{"compound": "AlBiS", "space_group": "Cmc21", "system": "(001) biaxial strain, ε∥ = -3%, ε⊥ = 0", "method": "r2SCAN meta-GGA", "electronic DOS in a window of about ±0.2 eV centered on the Fermi energy [states/eV per atom]": 0.119, "half-trace of the in-plane stress tensor (compression negative) [GPa]": -3.482}
{"compound": "Sr2RhAg", "space_group": "P21/m", "method": "r2SCAN meta-GGA", "400–700 nm absorption cross section per volume of a sphere in water in the small-particle limit [μm²/μm³]": 21, "700–1350 nm absorption cross section per volume of a sphere in water in the small-particle limit [μm²/μm³]": 6.4}
{"compound": "YNb2Ru2", "space_group": "I4/mmm", "system": "99Ru Mössbauer spectrum", "method": "r2SCAN meta-GGA", "Ru isomer shift δ (vs. Ru metal) [mm/s]": 0.40, "Ru quadrupole coupling constant [mm/s]": -0.64, "zz component of the Ru electric-field-gradient tensor in its principal axis system [×10²¹ V/m²]": -8.32, "EFG asymmetry (Ru)": 0.00}
{"compound": "Sr2FeF6", "space_group": "P21/c", "method": "HSE06 hybrid DFT", "calculated lowest direct bandgap [eV]": 4.30}
{"compound": "Ba6SbSe2I3", "space_group": "C2/m", "method": "r²SCAN+rVV10", "mean Bader effective charge QB of Ba [e]": 1.29, "mean Bader effective charge QB of Sb [e]": -1.92, "mean Bader effective charge QB of Se [e]": -1.54, "mean Bader effective charge QB of I [e]": -0.92}
{"compound": "V on ZnS(110)", "method": "r²SCAN with HSE06 band edges", "remark": "this method failed a lab check: a barrier's change between two contacts on one III–V crystal; this method failed a lab check: a barrier's change between two nitrides or other such compounds on Si or Ge", "n-SBH [eV]": 0.887, "p-SBH [eV]": 2.47}
{"compound": "RaMn2P2", "space_group": "I4/mmm", "method": "r²SCAN shifted to the HSE06 gap", "n(E ⊥ c) at 589 nm": 3.73, "refractive index along the c axis at 589 nm": 3.70}
{"compound": "Nb2O5", "space_group": "Pbam", "method": "BLYP", "direction-averaged hole mass mh (harmonic mean) [m_0]": 5.091}
{"compound": "Tl2MnHf2Se6", "space_group": "C2/m", "method": "r²SCAN+rVV10", "electron mass parallel to the a-axis [m_0]": 0.39, "electron effective mass along b [m_0]": 1.7, "electron effective mass perpendicular to the ab plane [m_0]": 2.3}
{"compound": "Mn2CuGa", "space_group": "F-43m", "method": "DFT (PBEsol)", "electronic DOS in a window of about ±0.2 eV centered on the Fermi energy [states/eV per atom]": 0.506, "average Fermi velocity [10⁵ m/s]": 2.333, "DOS spin polarization near EF [%]": -40.90, "maximum local spin moment [Bohr magnetons]": 2.747}
{"compound": "FeAl6", "space_group": "Cmcm", "system": "substitutional Sn on the Al site (site 1 of 3), on 1 of 24 sublattice sites", "method": "PET-OMat-S (machine-learned potential)", "ΔE_sub [eV]": 1.1}
{"compound": "ZrAsO4", "space_group": "Cm", "method": "r2SCAN meta-GGA", "remark": "signs depend on the cell's orientation", "e31 [C m⁻²]": 0.15, "e32 [C m⁻²]": -0.36, "e33 [C m⁻²]": -0.10, "e35 [C m⁻²]": 0.15}
{"compound": "CrZn", "space_group": "P4/mmm", "method": "PBEsol+DMFT", "remark": "not the ground state", "largest long-lived d-shell local moment in the paramagnetic state [Bohr magnetons]": 0.478, "highest instantaneous on-site magnetic moment of the d electrons [Bohr magnetons]": 2.061, "quasiparticle mass enhancement factor m*/mb": 1.507}
{"compound": "Li3CuF6", "space_group": "R3", "method": "r2SCAN meta-GGA", "V/N [Å3/atom]": 9}
{"compound": "anatase TiO2", "system": "interstitial He (He(i)) diffusion, net charge 0", "method": "HSE06 hybrid DFT", "remark": "this method missed its lab check", "migration barrier in all three dimensions [eV]": 0.18}
{"compound": "Mg3AsN", "space_group": "P63/mmc", "method": "r²SCAN+rVV10", "formation energy per atom [eV/atom]": -0.9}